DFT results

[GFN1-xTB (tight binding)] cubic GeSi₇ (P4̄3m): volume of the unit cell = 178.3 Å³, number of formula units Z = 1
[r2SCAN+rVV10] orthorhombic Ta₂O₅ (Pmmn): volume of the unit cell (14 atoms) = 192.3 Å³
[r2SCAN+rVV10] monoclinic BiCdO₂At (P2₁/m): volume of the unit cell = 226.2 Å³, number of atoms in the cell = 10
[PBEsol] tetragonal MoTaO₄ (P4̄2₁m): volume of the unit cell = 135.3 Å³, number of atoms in the cell = 12
[SevenNet-0+D3(BJ) (machine-learned potential)] rhombohedral Sc₃GaO₆ (R3): volume of the unit cell (hexagonal axes) = 337.6 Å³, number of formula units Z = 3
[r2SCAN+U] monoclinic CuMgP₂O₇ (C2): volume of the unit cell = 235.2 Å³, number of atoms in the cell = 22, volume per atom = 10.69 Å³
[r2SCAN+SOC] Sr4Zn3Ga (Pmm2): volume of the unit cell (Z = 1) = 249.3 Å³
[PBE] orthorhombic RuAl₆ (Cmcm): volume of the unit cell = 444.6 Å³, number of atoms in the cell = 28
[LDA] orthorhombic IrB (Cmcm): volume of the unit cell = 87.34 Å³, number of atoms in the cell = 8
[r²SCAN] tetragonal La₂CrO₆ (I4̄2m): volume of the unit cell = 284.0 Å³, number of atoms in the cell = 18
[r²SCAN] tetragonal NaPtGe (I4̄2m): volume of the unit cell = 472.1 Å³, number of formula units Z = 8
[r2SCAN+U] orthorhombic Dy₂BiFeO₇ (Imma): volume of the unit cell = 560.1 Å³, number of formula units Z = 4
[r²SCAN] tetragonal Li₂MgSnTe₄ (I4̄): volume of the unit cell (Z = 2) = 528.2 Å³, volume per atom = 33.01 Å³
[r2SCAN+rVV10] triclinic Tl₄SiCS₆ (P1̄): volume of the unit cell = 599.8 Å³, number of formula units Z = 2
[r²SCAN] tetragonal TiNbIr₂ (P4/mmm): volume of the unit cell (4 atoms) = 61.48 Å³
[rev-vdW-DF2] La3RuZn2 (P4/mmm): volume of the unit cell = 152.6 Å³, number of atoms in the cell = 6
[EAM (force field)] orthorhombic FeCoPtNi (Pmmm): volume of the unit cell = 46.91 Å³, number of formula units Z = 1
[PBE] orthorhombic TiNbSi₄ (F222): volume of the unit cell = 346.8 Å³, number of formula units Z = 4
[r²SCAN] orthorhombic PrMg₆Pt₃ (Amm2): volume of the unit cell = 423.0 Å³, number of formula units Z = 2
[PBEsol] rhombohedral MgZnSe₂ (R3m): volume of the unit cell (hexagonal axes, 12 atoms) = 290.0 Å³, volume per atom = 24.16 Å³
[r²SCAN] orthorhombic Pb₅C₃Ge₂ (Imm2): volume of the unit cell (20 atoms) = 473.3 Å³
[PBEsol] orthorhombic AgCuIn₂Se₄ (Ama2): volume of the unit cell (Z = 4) = 846.9 Å³
[LDA] orthorhombic Nb₂Pd (Fmmm): volume of the unit cell (12 atoms) = 192.7 Å³
[r²SCAN] tetragonal Cu₂PdWSe₄ (P4̄2m): volume of the unit cell (Z = 1) = 183.0 Å³